PuSn2 (I41/amd) | r2SCAN meta-GGA | states at Fermi level with spin-orbit coupling 0.95 per eV per atom
Ca₂Rh₄AlSi₃ (P4̄m2, tetragonal) | r2SCAN meta-GGA | reflectance (450 nm) 50 % | reflectance (550 nm) 56 % | reflectance (633 nm) 63 % | reflectance (650 nm) 64 %
KCdPdF₆ (Imma, orthorhombic) | r2SCAN meta-GGA | energy above hull 53 meV/atom | cohesive energy 3.44 eV/atom | density 4.46 g/cm³
SrNi₅Si₃ (Cmcm, orthorhombic), double counting: fixed, bands: pbesol, kelvin: 600 | PBEsol+DMFT at 600 K with a fixed double counting, paramagnetic | paramagnet's gap by DMFT 0.0 eV | mass enhancement by DMFT 1.20 | electronic heat capacity coefficient γ by DMFT, per formula unit 11.4 mJ/(mol K²) | paramagnet's largest lasting local moment along one axis by DMFT 0.04 μB | largest instantaneous local moment along one axis by DMFT 0.98 μB
MgV₂(PO₄)₂(OH)₂ (P1̄, triclinic) | HSE06 hybrid DFT | theoretical band gap 3.24 eV
Sr₂NiSi₃ (Fmmm, orthorhombic) | r2SCAN meta-GGA | mean Bader charge (Sr) 1.37 e | mean Bader charge (Ni) -0.75 e | mean Bader charge (Si) -0.67 e
Tl2Fe2Cl7 (Cm) | r2SCAN+U+rVV10 | electron density of states mass 7.3 m_e | effective density of conduction states at 300 K 5e+20 per cm³ | distance to the next conduction band of its spin 0.00 eV | distance to the conduction bottom of the other spin 1.60 eV | hole density of states mass 20 m_e | effective density of valence states at 300 K 2.2e+21 per cm³
γ-CaP₂O₆ (Cc, monoclinic) | r2SCAN meta-GGA | elastic constant (C44) 38.9 GPa | elastic constant (C55) 39.1 GPa | elastic constant (C66) 35.7 GPa | elastic constant (C15) 6.3 GPa | elastic constant (C25) 2.2 GPa | elastic constant (C35) 13.3 GPa